Compound & Space group & Case & Method & Remark & Result & experiment \\
\hline
monoclinic MgPbHg$_{6}$Se$_{8}$ & Pm, monoclinic & same cell size and shape as CdPbHg$_{6}$Se$_{8}$ & r2SCAN & - & absorption edge at α = 10 μm⁻¹ 1.753 eV; spectral reflectance at 589 nm 29.60 %; RI at 589 nm 3.166; extinction coefficient at 589 nm 0.795; RI at 193 nm 2.068; extinction coefficient at 193 nm 1.619 & - \\
monoclinic BaSn$_{2}$O$_{3}$ & C2/c, monoclinic & at 2 GPa & PBEsol & - & absorption edge at α = 10 μm⁻¹ 1.939 eV; spectral reflectance at 589 nm 27.43 %; RI at 589 nm 3.032; extinction coefficient at 589 nm 0.675; RI at 193 nm 1.725; extinction coefficient at 193 nm 1.177 & - \\
tetragonal BTO & - & +5.4% shear, axes [100] and [001] & HSE06 & - & absorption edge at α = 10 μm⁻¹ 4.611 eV; spectral reflectance at 589 nm 13.96 %; RI at 589 nm 2.193; extinction coefficient at 589 nm 0.000; RI at 193 nm 2.088; extinction coefficient at 193 nm 1.566 & unstrained BaTiO3 (P4mm): refractive index 2.4 (average) \\
CsSrBi & P4/nmm & at 1 GPa & mBJ & - & absorption edge at α = 10 μm⁻¹ 2.380 eV; spectral reflectance at 589 nm 27.38 %; RI at 589 nm 3.194; extinction coefficient at 589 nm 0.062; RI at 193 nm 0.940; extinction coefficient at 193 nm 1.119 & - \\
tetragonal Mg$_{2}$SnSiN$_{4}$ & I$\bar{4}$2m, tetragonal & -0.5% strain applied along the [001] axis & DSH & - & absorption edge at α = 10 μm⁻¹ 4.744 eV; spectral reflectance at 589 nm 13.00 %; RI at 589 nm 2.128; extinction coefficient at 589 nm 0.000; RI at 193 nm 2.778; extinction coefficient at 193 nm 0.755 & - \\
orthorhombic ZnSiN2 & Pna21 & - & mBJ & - & absorption edge at α = 10 μm⁻¹ 5.927 eV; spectral reflectance at 589 nm 12.01 %; RI at 589 nm 2.061; extinction coefficient at 589 nm 0.000; RI at 193 nm 2.742; extinction coefficient at 193 nm 0.302 & ZnSiN2 (Pna21): refractive index 2.179 (film, at 676.4 nm, in the basal plane, TE min guided mode, assumed to be n_x) \\
Ga2VPO8 & P-4 & 1 + 1 superlattice & PBEsol & - & absorption edge at α = 10 μm⁻¹ 3.793 eV; spectral reflectance at 589 nm 8.545 %; RI at 589 nm 1.826; extinction coefficient at 589 nm 0.000; RI at 193 nm 1.762; extinction coefficient at 193 nm 0.661 & - \\
Na4Y2ScInS8 & C2/m & +3% biaxial strain in the (100) plane, other dimensions held & r2SCAN & - & absorption edge at α = 10 μm⁻¹ 2.987 eV; spectral reflectance at 589 nm 18.90 %; RI at 589 nm 2.536; extinction coefficient at 589 nm 0.070; RI at 193 nm 2.149; extinction coefficient at 193 nm 1.633 & - \\
orthorhombic BiSbO$_{4}$ (bismuth antimonate) & Cmmm, orthorhombic & - & r2SCAN & - & absorption edge at α = 10 μm⁻¹ 2.553 eV; spectral reflectance at 589 nm 20.69 %; RI at 589 nm 2.669 & - \\
Mg2HgCdTe4 & P3m1 & on the lattice of Mg2HgZnTe4 & r2SCAN & - & absorption edge at α = 10 μm⁻¹ 2.663 eV; spectral reflectance at 589 nm 23.39 %; RI at 589 nm 2.856; extinction coefficient at 589 nm 0.211; RI at 193 nm 1.705; extinction coefficient at 193 nm 2.322 & - \\
monoclinic Ca$_{5}$B$_{3}$O$_{9}$F & Cm, monoclinic & +2.25% shear, axes [100] and [010] & r2SCAN & - & absorption edge at α = 10 μm⁻¹ 6.838 eV; spectral reflectance at 589 nm 6.664 %; RI at 589 nm 1.696; extinction coefficient at 589 nm 0.000; RI at 193 nm 2.071; extinction coefficient at 193 nm 0.092 & - \\
ScInN2 & P-421m & 2 + 2 superlattice & r2SCAN & - & absorption edge at α = 10 μm⁻¹ 3.129 eV; spectral reflectance at 589 nm 20.99 %; RI at 589 nm 2.691; extinction coefficient at 589 nm 0.007; RI at 193 nm 2.305; extinction coefficient at 193 nm 1.913 & - \\
hexagonal Xe (xenon) & P6$_{3}$/mmc, hexagonal & - & DD-r2SCANH & doubtful: the result may owe much to the strain of another method's geometry & absorption edge at α = 10 μm⁻¹ 10.46 eV; spectral reflectance at 589 nm 3.302 %; RI at 589 nm 1.444; RI at 193 nm 1.532; extinction coefficient at 193 nm 0.000 & Xe (solid, Fm-3m): refractive index 1.485 (at 589 nm, 80 K) \\
monoclinic Cd$_{2}$MgWO$_{6}$ & P2$_{1}$/c, monoclinic & - & r2SCAN & - & absorption edge at α = 10 μm⁻¹ 3.448 eV; spectral reflectance at 589 nm 17.91 %; RI at 589 nm 2.468; extinction coefficient at 589 nm 0.000; RI at 193 nm 1.606; extinction coefficient at 193 nm 0.759 & - \\
InS & Pnnm & +3.38% shear strain between [010] and [100] & PBEsol & - & absorption edge at α = 10 μm⁻¹ 1.762 eV; spectral reflectance at 589 nm 36.08 %; RI at 589 nm 3.928; extinction coefficient at 589 nm 0.543; RI at 193 nm 1.732; extinction coefficient at 193 nm 2.192 & - \\
pyrite-type GeN$_{2}$ & - & uniaxial strain ∥ [111]: -3%, transverse dimensions constant & r2SCANh & - & absorption edge at α = 10 μm⁻¹ 5.175 eV; spectral reflectance at 589 nm 17.67 %; RI at 589 nm 2.450; extinction coefficient at 589 nm 0.000; RI at 193 nm 3.100; extinction coefficient at 193 nm 0.436 & - \\